## Ac3SiSe2 (Immm)
r2SCAN+rVV10 results
formation energy relative to the convex hull: 0.0 meV atom⁻¹
E_coh: 5.40 eV atom⁻¹
Fermi-level density of states: 0.31 per eV per atom
unrenormalised electronic heat capacity coefficient: 4.38 mJ/(mol K²)
crystal density: 7.38 g/cm^3
formation energy per atom including spin-orbit coupling: -1.766 eV atom⁻¹

## Rh1 Sr1 Zn2 (R-3m)
r2SCAN meta-GGA results
formation energy relative to the convex hull: 17 meV atom⁻¹
E_coh: 2.94 eV atom⁻¹
Fermi-level density of states: 0.42 per eV per atom
unrenormalised electronic heat capacity coefficient: 3.92 mJ/(mol K²)
crystal density: 6.15 g/cm^3

## ordered Ba0.5Ca0.5Zn5 (Pmmm)
r2SCAN meta-GGA results
formation energy relative to the convex hull: 47 meV atom⁻¹
E_coh: 1.78 eV atom⁻¹
Fermi-level density of states: 0.34 per eV per atom
unrenormalised electronic heat capacity coefficient: 4.80 mJ/(mol K²)
crystal density: 6.26 g/cm^3

## Sr5Pb3F (I4/mcm)
r2SCAN meta-GGA results
formation energy relative to the convex hull: 0.0 meV atom⁻¹
E_coh: 3.35 eV atom⁻¹
Fermi-level density of states: 0.45 per eV per atom
unrenormalised electronic heat capacity coefficient: 9.63 mJ/(mol K²)
crystal density: 5.89 g/cm^3
formation energy per atom including spin-orbit coupling: -1.343 eV atom⁻¹

## ScHfIr2 (I4/mmm)
r2SCAN meta-GGA results
formation energy relative to the convex hull: 23 meV atom⁻¹
E_coh: 7.22 eV atom⁻¹
Fermi-level density of states: 0.37 per eV per atom
unrenormalised electronic heat capacity coefficient: 3.44 mJ/(mol K²)
crystal density: 14.86 g/cm^3
formation energy per atom including spin-orbit coupling: -1.055 eV atom⁻¹

## Ir1 Rh7 (Fm-3m)
r2SCAN meta-GGA results
formation energy relative to the convex hull: 3 meV atom⁻¹
E_coh: 5.66 eV atom⁻¹
Fermi-level density of states: 1.22 per eV per atom
unrenormalised electronic heat capacity coefficient: 23.04 mJ/(mol K²)
crystal density: 13.75 g/cm^3
formation energy per atom including spin-orbit coupling: -0.014 eV atom⁻¹

## Cr1 Mg1 Pd14 (P4/mmm)
r2SCAN meta-GGA results
formation energy relative to the convex hull: 11 meV atom⁻¹
E_coh: 4.08 eV atom⁻¹
Fermi-level density of states: 1.30 per eV per atom
unrenormalised electronic heat capacity coefficient: 49.1 mJ/(mol K²)
crystal density: 10.9 g/cm^3

## Au3 Ba3 P2 (Cmcm)
r2SCAN+rVV10 results
formation energy relative to the convex hull: 68 meV atom⁻¹
E_coh: 4.09 eV atom⁻¹
Fermi-level density of states: 0.31 per eV per atom
unrenormalised electronic heat capacity coefficient: 5.92 mJ/(mol K²)
crystal density: 7.79 g/cm^3
formation energy per atom including spin-orbit coupling: -0.932 eV atom⁻¹

## Rh1 Se6 Ti2 (C2/m)
r2SCAN+rVV10 results
formation energy relative to the convex hull: 32 meV atom⁻¹
E_coh: 4.55 eV atom⁻¹
Fermi-level density of states: 0.24 per eV per atom
unrenormalised electronic heat capacity coefficient: 5.13 mJ/(mol K²)
crystal density: 5.72 g/cm^3

## Li2V18O39 (C2/m)
r2SCAN+U results
formation energy relative to the convex hull: 29 meV atom⁻¹
Fermi-level density of states: 0.10 per eV per atom
unrenormalised electronic heat capacity coefficient: 13.6 mJ/(mol K²)
crystal density: 3.87 g/cm^3

## S1 Sn3 Te4 Y8 (R-3m)
r2SCAN+rVV10 results
formation energy relative to the convex hull: 32 meV atom⁻¹
E_coh: 5.09 eV atom⁻¹
Fermi-level density of states: 0.27 per eV per atom
unrenormalised electronic heat capacity coefficient: 10.1 mJ/(mol K²)
crystal density: 5.84 g/cm^3
formation energy per atom including spin-orbit coupling: -1.446 eV atom⁻¹

## In1 La2 Ni16 (R3m)
r2SCAN meta-GGA results
formation energy relative to the convex hull: 41 meV atom⁻¹
E_coh: 4.59 eV atom⁻¹
Fermi-level density of states: 1.01 per eV per atom
unrenormalised electronic heat capacity coefficient: 45.4 mJ/(mol K²)
crystal density: 8.85 g/cm^3

## Ge2 Ti2 V1 (P4/mbm)
r2SCAN meta-GGA results
formation energy relative to the convex hull: 71 meV atom⁻¹
E_coh: 4.97 eV atom⁻¹
Fermi-level density of states: 0.51 per eV per atom
unrenormalised electronic heat capacity coefficient: 6.00 mJ/(mol K²)
crystal density: 6.29 g/cm^3

## Co1 La3 Sb1 (Pnma)
r2SCAN+rVV10 results
formation energy relative to the convex hull: 11 meV atom⁻¹
E_coh: 4.77 eV atom⁻¹
Fermi-level density of states: 0.51 per eV per atom
unrenormalised electronic heat capacity coefficient: 6.00 mJ/(mol K²)
crystal density: 6.79 g/cm^3
formation energy per atom including spin-orbit coupling: -0.671 eV atom⁻¹

## Co3Al4 (R-3m)
r2SCAN meta-GGA results
formation energy relative to the convex hull: 99 meV atom⁻¹
E_coh: 4.47 eV atom⁻¹
Fermi-level density of states: 0.66 per eV per atom
unrenormalised electronic heat capacity coefficient: 10.99 mJ/(mol K²)
crystal density: 5.32 g/cm^3

## Pt1 Rh1 Sr2 (Amm2)
r2SCAN meta-GGA results
formation energy relative to the convex hull: 76 meV atom⁻¹
E_coh: 4.21 eV atom⁻¹
Fermi-level density of states: 0.54 per eV per atom
unrenormalised electronic heat capacity coefficient: 5.08 mJ/(mol K²)
crystal density: 7.08 g/cm^3
formation energy per atom including spin-orbit coupling: -0.514 eV atom⁻¹